1. cubic barium oxide (100)/chalcopyrite copper aluminum ditelluride (001) interface: r2SCAN+rVV10 work of separation 0.352 J/m², shortest distance across 2.37 Å, interface dipole -2.08 eV
2. Fm-3m Al(111) on Fm-3m Ni(111), fit 2: r2SCAN+rVV10 work of separation 4.02 J/m², shortest distance across 2.25 Å, contact potential -0.921 eV
3. bcc sodium(111)/hexagonal titanium(0001) interface: r2SCAN+rVV10 work of separation 1.29 J/m², shortest distance across 3.15 Å, contact potential -2.01 eV
4. I4/mmm RbAgO(101) on Pmc21 ScAlN2(100) [wurtzite (11-20)]: r2SCAN+rVV10 work of separation 0.912 J/m², shortest distance across 1.78 Å, interface dipole -2.34 eV